## Fe2Pd8Cu [C2/m]
r²SCAN results
PDOS(E<sub>F</sub>) of iron 3d orbitals per eV per atom of Fe: 0.80
PDOS(E<sub>F</sub>) of palladium 4d orbitals per eV per atom of Pd: 0.45
PDOS(E<sub>F</sub>) of copper 3d orbitals per eV per atom of Cu: 0.24

## trigonal RbLiNpBr<sub>6</sub> [P-31c]
r2SCAN+rVV10 results
net magnetization: 0.00 μB per atom

## orthorhombic SrAgZn<sub>2</sub> [Pmn2<sub>1</sub>]
r²SCAN results
unscreened Drude ħω_p: 4.94 eV
minimum unscreened plasma energy over polarizations: 2.49 eV
lowest bulk plasmon energy: 9.84 eV
LSPR quality factor −ε′/ε″ (λ = 633 nm): 1.0
solar absorptance α<sub>s</sub> (opaque): 26 %
visible light transmittance of a 10 nm film: 37 %

## monoclinic La<sub>2</sub>CoRu [P2<sub>1</sub>/m]
r²SCAN results
net magnetization: 0.00 μB per atom